NaTlCdTe$_2$ [C2/m]
functional: TPSSh
calculated minimum direct band gap: 1.660 eV

Sn$_3$Se$_2$I$_2$ [C2/m]
functional: HSE
calculated minimum direct band gap: 0.88 eV
calculated band-gap energy (incl. SOC): 0.79 eV
calculated direct gap E$_g$,dir with spin-orbit coupling included: 0.79 eV